Simulation summary

C16H22O14P4Pr2 (P-1)
functional: r²SCAN+rVV10
P 3p electron count per atom (filled states): 1.3
centre of gravity of the occupied P 3p states with respect to the top of the valence band: -5.67 eV
O 2p electron count per atom (filled states): 5.0
centre of gravity of the occupied O 2p states with respect to the top of the valence band: -3.50 eV

Ru4La3Ge4 (I-43m)
functional: r²SCAN
La 5d electron count per atom (filled states): 2.1
lanthanum 5d band centre (filled states only, Fermi level at zero): -2.37 eV
La 4f electron count per atom (filled states): 0.2
lanthanum 4f band centre (filled states only, Fermi level at zero): -1.49 eV
Ru 4d electron count per atom (filled states): 7.4
ruthenium 4d band centre (filled states only, Fermi level at zero): -2.27 eV

Al12ZnMg16 (I-43m)
functional: r²SCAN
Zn 3d electron count per atom (filled states): 10
zinc 3d band centre (filled states only, Fermi level at zero): -7.53 eV
Al 3p electron count per atom (filled states): 3.0
aluminum 3p band centre (filled states only, Fermi level at zero): -3.24 eV

Pt3NbY2Ge4 (P-4m2)
functional: r²SCAN
Y 4d electron count per atom (filled states): 2.0
yttrium 4d band centre (filled states only, Fermi level at zero): -2.86 eV
Nb 4d electron count per atom (filled states): 4.3
niobium 4d band centre (filled states only, Fermi level at zero): -2.34 eV
Pt 5d electron count per atom (filled states): 8.9
platinum 5d band centre (filled states only, Fermi level at zero): -4.20 eV

Sc3FeSn3 (C2/m)
functional: r²SCAN
Sc 3d electron count per atom (filled states): 1.9
scandium 3d band centre (filled states only, Fermi level at zero): -1.55 eV
Fe 3d electron count per atom (filled states): 6.8
iron 3d band centre (filled states only, Fermi level at zero): -2.37 eV
Sn 5s electron count per atom (filled states): 1.4
tin 5s band centre (filled states only, Fermi level at zero): -7.82 eV

Ba4SrBi3O12 (C2/m)
functional: r²SCAN
O 2p electron count per atom (filled states): 5.1
oxygen 2p band centre (filled states only, Fermi level at zero): -2.57 eV

C3H9Cl2CuNO2 (P2_1/c)
functional: r²SCAN+rVV10
N 2p electron count per atom (filled states): 2.8
centre of gravity of the occupied N 2p states with respect to the top of the valence band: -4.61 eV
H 1s electron count per atom (filled states): 0.6
centre of gravity of the occupied H 1s states with respect to the top of the valence band: -5.62 eV
Cu 3d electron count per atom (filled states): 9.3
centre of gravity of the occupied Cu 3d states with respect to the top of the valence band: -2.06 eV

C12H17IO3 (P2_1)
functional: r²SCAN+rVV10
C 2p electron count per atom (filled states): 2.8
centre of gravity of the occupied C 2p states with respect to the top of the valence band: -4.71 eV
H 1s electron count per atom (filled states): 0.7
centre of gravity of the occupied H 1s states with respect to the top of the valence band: -4.86 eV
O 2p electron count per atom (filled states): 4.6
centre of gravity of the occupied O 2p states with respect to the top of the valence band: -4.07 eV

ScNiP (Pnma)
functional: r²SCAN
Sc 3d electron count per atom (filled states): 2.0
scandium 3d band centre (filled states only, Fermi level at zero): -3.00 eV
Ni 3d electron count per atom (filled states): 8.9
nickel 3d band centre (filled states only, Fermi level at zero): -2.47 eV
P 3p electron count per atom (filled states): 4.0
phosphorus 3p band centre (filled states only, Fermi level at zero): -4.72 eV

C20H32MnN6O12 (P-1)
functional: r²SCAN+rVV10
N 2p electron count per atom (filled states): 3.3
centre of gravity of the occupied N 2p states with respect to the top of the valence band: -6.20 eV
H 1s electron count per atom (filled states): 0.6
centre of gravity of the occupied H 1s states with respect to the top of the valence band: -6.81 eV
Mn 3d electron count per atom (filled states): 5.2
centre of gravity of the occupied Mn 3d states with respect to the top of the valence band: -1.77 eV

AlInCu2S4 (I-42m)
functional: r²SCAN
S 3p electron count per atom (filled states): 4.8
centre of gravity of the occupied S 3p states with respect to the top of the valence band: -4.21 eV

Pt(NH3)4Cl2·4NH3 (P2_1/c)
functional: r²SCAN+rVV10
Cl 3p electron count per atom (filled states): 5.7
centre of gravity of the occupied Cl 3p states with respect to the top of the valence band: -1.53 eV

Au2Ag2ZrMg2Sc (P-4m2)
functional: r²SCAN
Sc 3d electron count per atom (filled states): 2.0
scandium 3d band centre (filled states only, Fermi level at zero): -1.98 eV
Zr 4d electron count per atom (filled states): 3.4
zirconium 4d band centre (filled states only, Fermi level at zero): -2.16 eV
Ag 4d electron count per atom (filled states): 9.8
silver 4d band centre (filled states only, Fermi level at zero): -5.34 eV

Cu2KCl4 (Fddd)
functional: r²SCAN+U+rVV10
K 3p electron count per atom (filled states): 6.0
potassium 3p band centre (filled states only, Fermi level at zero): -13.05 eV
Cu 3d electron count per atom (filled states): 9.6
copper 3d band centre (filled states only, Fermi level at zero): -3.21 eV
Cl 3p electron count per atom (filled states): 5.6
chlorine 3p band centre (filled states only, Fermi level at zero): -3.63 eV

Ir2La5Sb (I4/mcm)
functional: r²SCAN
Sb 5s electron count per atom (filled states): 1.5
antimony 5s band centre (filled states only, Fermi level at zero): -9.43 eV
Sb 5p electron count per atom (filled states): 3.7
antimony 5p band centre (filled states only, Fermi level at zero): -2.67 eV

HfCuAl (P-62m)
functional: r²SCAN
Hf 5d electron count per atom (filled states): 3.1
hafnium 5d band centre (filled states only, Fermi level at zero): -2.39 eV
Cu 3d electron count per atom (filled states): 9.6
copper 3d band centre (filled states only, Fermi level at zero): -4.05 eV
Al 3p electron count per atom (filled states): 2.6
aluminum 3p band centre (filled states only, Fermi level at zero): -3.39 eV